{"formula": "Na2Li3B5O10", "sg": "P21/c", "xc": "HSE06", "cell volume V (80 atoms) [Å³]": 796.8}
{"formula": "Li3FeV4O12", "sg": "C2, no. 5", "xc": "r2SCAN+U", "conventional cell volume [Å³]": 458.4, "number of formula units Z": 2}
{"formula": "IrPS", "sg": "Pmn21, no. 31", "xc": "PET-MAD-S 1.6 (machine-learned potential)", "unit cell volume (Z = 2) [Å³]": 94.35}
{"formula": "TiTa2Pt", "sg": "Ama2, no. 40", "xc": "PBEsol", "volume of the unit cell [Å³]": 262.6, "number of formula units Z": 4, "volume per atom [Å³]": 16.42}
{"formula": "B3AlP2As2", "sg": "Cm, no. 8", "xc": "GFN1-xTB (tight binding)", "volume of the unit cell [Å³]": 233.4, "number of formula units Z": 2}
{"formula": "Li2BiAsO6", "sg": "C2", "xc": "PBEsol", "unit cell volume [Å³]": 228.0, "number of formula units Z": 2, "volume per atom [Å³]": 11.40}
{"formula": "Fe2CoNi", "sg": "Pmma, no. 51", "xc": "EAM (force field)", "unit cell volume (Z = 4) [Å³]": 181.9, "volume per atom [Å³]": 11.37}
{"formula": "SnCd3STe3", "sg": "P3m1, no. 156", "xc": "r2SCAN", "volume of the unit cell (8 atoms) [Å³]": 272.3}
{"formula": "PbZn2CdSe2Te2", "sg": "Cm, no. 8", "xc": "PBEsol", "conventional cell volume [Å³]": 433.2, "number of formula units Z": 2}
{"formula": "NdTaON2 perovskite", "xc": "PBE", "cell volume V (Z = 4) [Å³]": 262.0}
{"formula": "ZnInPS", "sg": "R3m", "xc": "PBEsol", "cell volume (hexagonal axes, 12 atoms) [Å³]": 270.6}
{"formula": "Fr3Rh2H9", "sg": "P63/mmc", "xc": "r2SCAN", "cell volume [Å³]": 553.6, "number of atoms in the cell": 28}
{"formula": "Y2N", "sg": "P-3m1, no. 164", "xc": "r2SCAN+rVV10", "cell volume [Å³]": 63.22, "number of atoms in the cell": 3}
{"formula": "Na2NiPdF6", "sg": "P21/c, no. 14", "xc": "r2SCAN+U", "cell volume [Å³]": 243.4, "number of atoms in the cell": 20}
{"formula": "Mg2La2Ag2SiGe3", "sg": "C2, no. 5", "xc": "r2SCAN+SOC", "cell volume (20 atoms) [Å³]": 424.2, "volume per atom [Å³]": 21.21}
{"formula": "Ba8PtP2", "sg": "C2/m, no. 12", "xc": "r2SCAN", "unit cell volume [Å³]": 1038, "number of atoms in the cell": 22, "volume per atom [Å³]": 47.18}